DFT results

When TiRhIr6 (space group Fm-3m) is calculated with r²SCAN, the bulk elastic modulus is 336 GPa.
When InV(PO4)2 (space group C2/m) is calculated with r²SCAN+U, the bulk elastic modulus is 110 GPa.
We ran r²SCAN on TiWB (space group C2/m) and found that its bulk elastic modulus is 260 GPa.
When TiPtSi (space group Pnma) is calculated with r²SCAN, the bulk elastic modulus is 204 GPa.